{"compound": "In3Sb2", "space_group": "P-3m1", "method": "MACE-MPA-0 (machine-learned potential)", "lowest zone-center optical phonon frequency (negative if imaginary) [cm^-1]": 43.17}